| Compound | Space group | Functional | Result |
|---|---|---|---|
| TaCl4 | C2/m, No. 12 | r2SCAN+rVV10 and r2SCAN | Fröhlich α (electrons) 3.06; E_b (electron polaron) 82 meV; electron effective mass including polaronic renormalisation 5.0 m0; α_h 10.0; mean energy of the longitudinal polar phonons 25 meV |
| Rh2O3 | Pbcn | DFT (r2SCAN) | Fröhlich α (electrons) 0.161; E_b (electron polaron) 8.4 meV; electron effective mass including polaronic renormalisation 1.3 m0; α_h 0.222; hole polaron binding energy 11 meV; hole polaron effective mass 2.5 m0 |
| SrMg2(AsO4)2 | P-1, No. 2 | DFT (r2SCAN) | Fröhlich α (electrons) 2.46; E_b (electron polaron) 140 meV; electron effective mass including polaronic renormalisation 0.73 m0; mean energy of the longitudinal polar phonons 55 meV |
| Sr3InRhO6 | R-3c, No. 167 | DFT (r2SCAN) | Fröhlich α (electrons) 1.60; E_b (electron polaron) 84 meV; electron effective mass including polaronic renormalisation 0.60 m0; α_h 4.20; hole polaron binding energy 228 meV |
| Cd2SeS | P-4m2 | r2SCAN+rVV10 and r2SCAN | Fröhlich α (electrons) 0.440; E_b (electron polaron) 14 meV; electron effective mass including polaronic renormalisation 0.13 m0; α_h 1.02; hole polaron binding energy 32 meV; mean energy of the longitudinal polar phonons 31 meV |
| orthorhombic SnSe | Pnma, No. 62 | r2SCAN+rVV10 and r2SCAN | Fröhlich α (electrons) 0.411; E_b (electron polaron) 9.0 meV; electron effective mass including polaronic renormalisation 0.24 m0; α_h 0.500; hole polaron binding energy 11 meV; hole polaron effective mass 0.35 m0 |
| SrIn(BF4)F2 | P1, No. 1 | r2SCAN+rVV10 and r2SCAN | Fröhlich α (electrons) 6.63; α_h 14.3; mean energy of the longitudinal polar phonons 32 meV |
| SiSe2 | I4/mcm, No. 140 | r2SCAN+rVV10 and r2SCAN | Fröhlich α (electrons) 0.524; E_b (electron polaron) 26 meV; electron effective mass including polaronic renormalisation 0.63 m0; α_h 0.833; hole polaron binding energy 42 meV; hole polaron effective mass 1.7 m0 |
| SnO | P212121, No. 19 | DFT (r2SCAN) | Fröhlich α (electrons) 0.655; E_b (electron polaron) 39 meV; electron effective mass including polaronic renormalisation 0.44 m0; α_h 0.706; hole polaron binding energy 42 meV; hole polaron effective mass 0.54 m0 |
| Zn5TeSe4 | R3m, No. 160 | DFT (r2SCAN) | Fröhlich α (electrons) 0.351; E_b (electron polaron) 10 meV; electron effective mass including polaronic renormalisation 0.13 m0; α_h 0.879; hole polaron binding energy 26 meV |
| BaSi2O5 | Pnma, No. 62 | DFT (r2SCAN) | Fröhlich α (electrons) 3.20; E_b (electron polaron) 158 meV; electron effective mass including polaronic renormalisation 0.95 m0; α_h 9.73; mean energy of the longitudinal polar phonons 47 meV |
| Pd2P2O7 | C2/c, No. 15 | DFT (r2SCAN) | Fröhlich α (electrons) 1.10; E_b (electron polaron) 93 meV; electron effective mass including polaronic renormalisation 1.6 m0; α_h 3.19; mean energy of the longitudinal polar phonons 84 meV |
| Cd2ZnS3 | Imm2, No. 44 | DFT (r2SCAN) | Fröhlich α (electrons) 0.554; E_b (electron polaron) 21 meV; electron effective mass including polaronic renormalisation 0.18 m0; α_h 1.14; hole polaron binding energy 44 meV; mean energy of the longitudinal polar phonons 38 meV |
| Al2CTe | I-42d | DFT (r2SCAN) | Fröhlich α (electrons) 0.348; E_b (electron polaron) 21 meV; electron effective mass including polaronic renormalisation 0.32 m0; mean energy of the longitudinal polar phonons 60 meV |
| PdBr2 | C2/c, No. 15 | r2SCAN+rVV10 and r2SCAN | Fröhlich α (electrons) 0.170; E_b (electron polaron) 4.1 meV; electron effective mass including polaronic renormalisation 0.63 m0; α_h 0.269; hole polaron binding energy 6.7 meV; hole polaron effective mass 1.7 m0 |
| LaGaOSe2 | Pca21, No. 29 | DFT (r2SCAN) | Fröhlich α (electrons) 2.25; E_b (electron polaron) 82 meV; electron effective mass including polaronic renormalisation 2.1 m0; α_h 1.73; hole polaron binding energy 63 meV; hole polaron effective mass 1.1 m0 |
| LaZn2PN4 | I-42m | DFT (r2SCAN) | Fröhlich α (electrons) 0.851; E_b (electron polaron) 58 meV; electron effective mass including polaronic renormalisation 0.39 m0; α_h 1.35; hole polaron binding energy 92 meV; hole polaron effective mass 1.1 m0 |
| Cd4BeS5 | I-4, No. 82 | DFT (r2SCAN) | Fröhlich α (electrons) 0.625; E_b (electron polaron) 24 meV; electron effective mass including polaronic renormalisation 0.22 m0; α_h 1.37; hole polaron binding energy 54 meV; hole polaron effective mass 1.2 m0 |
| Ca2ScSbO6 | C2/m, No. 12 | DFT (r2SCAN) | Fröhlich α (electrons) 2.53; E_b (electron polaron) 172 meV; electron effective mass including polaronic renormalisation 1.1 m0; α_h 4.84; hole polaron binding energy 345 meV; mean energy of the longitudinal polar phonons 66 meV |
| SrAlGeH | P3m1, No. 156 | DFT (r2SCAN) | Fröhlich α (electrons) 0.509; E_b (electron polaron) 20 meV; α_h 0.544; hole polaron binding energy 22 meV; mean energy of the longitudinal polar phonons 40 meV |